Computed values

Calculations on Nb2NiSi2 [Immm] with HSE06 hybrid DFT yield a conventional cell volume (10 atoms) of 140.1 Å³.

With r2SCAN meta-GGA, we obtain for LaSc2Cu [P4/mmm] a conventional cell volume of 94.96 Å³ and a number of atoms in the cell of 4.

With HSEsol, we obtain for MoCu5 [Cmmm] a conventional cell volume of 145.5 Å³ and a number of atoms in the cell of 12.

With SevenNet-l3i5+D3(BJ) (machine-learned potential), we obtain for barium aluminum sulfide [P4/nbm] a conventional cell volume (14 atoms) of 350.7 Å³ and a volume per atom of 25.05 Å³.

With DFT (PBEsol), we obtain for NaZnCdAlSe3S [P1] a conventional cell volume (8 atoms) of 197.2 Å³.

Calculations on MgCuTeF [P4/nmm] with SCAN+rVV10 yield a conventional cell volume of 130.3 Å³ and a number of formula units Z of 2.

With r2SCAN meta-GGA, we obtain for NaBaSb [F-43m] a conventional cell volume (12 atoms) of 497.4 Å³.

Calculations on Hg2Zn3S2Se3 [Imm2] with B3LYP yield a conventional cell volume (20 atoms) of 506.4 Å³.

With r2SCAN meta-GGA, we obtain for Mn5SiB2 [I4/mcm] a conventional cell volume of 324.2 Å³, a number of atoms in the cell of 32 and a volume per atom of 10.13 Å³.

Calculations on Sr3B2N4 [P212121] with r2SCAN meta-GGA yield a conventional cell volume of 586.4 Å³ and a number of atoms in the cell of 36.

With r2SCAN meta-GGA, we obtain for V12RhGe3 [Fm-3] a conventional cell volume (Z = 4) of 848.6 Å³.

With r2SCAN meta-GGA, we obtain for NaCaYH6 [P-6] a conventional cell volume (9 atoms) of 101.9 Å³.

Calculations on AgNiCu2Al4 [Pmmm] with r2SCAN meta-GGA yield a conventional cell volume (Z = 1) of 107.5 Å³.

Calculations on scandium orthoniobate [P-4m2] with PET-OMAD-S (machine-learned potential) yield a conventional cell volume of 62.54 Å³, a number of atoms in the cell of 6 and a volume per atom of 10.42 Å³.

With r2SCAN meta-GGA, we obtain for Mg2AlSbO6 [R3] a conventional cell volume (hexagonal axes) of 306.6 Å³ and a number of atoms in the cell of 30.

With r2SCAN meta-GGA, we obtain for ordered In0.2Ga0.8Sb0.4P0.6 [Cm] a conventional cell volume of 489.2 Å³ and a number of atoms in the cell of 20.